First-principles data

Compound & Space group & Functional & Result \\
\hline
NbW$_{2}$Mo$_{3}$C$_{6}$ & P3m1 & r²SCAN & unit cell volume (Z = 1) 127.1 Å³ \\
AgBiS2 & C2/c & r²SCAN & unit cell volume 755.8 Å³; number of atoms in the cell 32 \\